{"compound": "Gd₂OCl₄", "space_group": "No. 11", "method": "r2SCAN+rVV10", "unit cell volume (14 atoms) [Å³]": 296.8}
{"compound": "Ca₆ZrS₈", "space_group": "No. 225", "method": "DFT (r2SCAN)", "volume of the conventional unit cell (Z = 4) [Å³]": 1446, "volume per atom [Å³]": 24.10}
{"compound": "Ge₂SeS₃", "space_group": "No. 17", "method": "DFT (r2SCAN)", "volume of the unit cell [Å³]": 303.4, "number of formula units Z": 2}
{"compound": "CsRb₃Zn₂Sn₂", "space_group": "No. 6", "method": "PET-OMAD-S (machine-learned potential)", "conventional cell volume [Å³]": 313.9, "number of formula units Z": 1}
{"compound": "NbTiZnIn", "space_group": "No. 99", "method": "DFT (PBEsol)", "unit-cell volume (4 atoms) [Å³]": 67.58, "volume per atom [Å³]": 16.90}
{"compound": "Fe₉Co₇", "space_group": "No. 221", "method": "DFT (r2SCAN)", "unit cell volume [Å³]": 183.0, "number of formula units Z": 1}
{"compound": "AgI", "space_group": "No. 164", "method": "r2SCAN+D4", "volume of the conventional unit cell (4 atoms) [Å³]": 130.1, "volume per atom [Å³]": 32.53}
{"compound": "L12 FePd₃", "space_group": "No. 221", "method": "DFT (r2SCAN)", "unit-cell volume [Å³]": 57.68, "number of formula units Z": 1}
{"compound": "LiMn2GaO4", "space_group": "I-42m", "method": "BLYP", "remark": "not the ground state", "cell volume V [Å³]": 209.1, "number of atoms in the cell": 16}
{"compound": "corundum-type Mg₄Nb₂O₉", "method": "DFT (r2SCAN)", "cell volume V (30 atoms) [Å³]": 321.6}
{"compound": "W2ReCo", "space_group": "Cmcm", "method": "DFT (r2SCAN)", "unit cell volume (16 atoms) [Å³]": 232.2}
{"compound": "MnB4", "space_group": "P21/c", "method": "DFT (PBE)", "volume of the conventional unit cell (20 atoms) [Å³]": 144.4}